First-principles data

1. V2CGe (R3m): SevenNet-0 (machine-learned potential) softest optical mode frequency at q = 0 (negative if unstable) 114.1 cm⁻¹
2. β-V2O5 (P2_1/m), ε_biax = +2.4% in the (001) plane, all other strains zero: r2SCAN+D3(BJ) softest optical mode frequency at q = 0 (negative if unstable) 81.88 cm⁻¹
3. Ta-V-Ir-Al compound TaVIr6Al4 (I4/mmm), +1.2% axial strain in the [001] direction: r2SCAN softest optical mode frequency at q = 0 (negative if unstable) 86.09 cm⁻¹
4. WMoO6 (tungsten molybdenum oxide) (R3m), +2% axial strain in the [0001] direction: r2SCAN softest optical mode frequency at q = 0 (negative if unstable) -51.82 cm⁻¹
5. SnGe4 (tin germanide) (Imma), biaxial ε∥ = +2.4%, (100) plane: PET-OMat-S (machine-learned potential) softest optical mode frequency at q = 0 (negative if unstable) 45.82 cm⁻¹
6. Y-Ru-Ni-Ga compound Y4Ru2NiGa (R-3m): SevenNet-0 (machine-learned potential) softest optical mode frequency at q = 0 (negative if unstable) 41.36 cm⁻¹
7. Al2PAs (P3m1), +3% axial strain in the [0001] direction: PBEsol softest optical mode frequency at q = 0 (negative if unstable) 87.43 cm⁻¹, orientationally averaged electronic relative permittivity εr,∞ 9.027, direction-averaged n(0) 3.005
8. SrYRu2Ge2 (strontium yttrium ruthenium germanide) (P4mm): PET-OMAD-S (machine-learned potential) softest optical mode frequency at q = 0 (negative if unstable) 111.7 cm⁻¹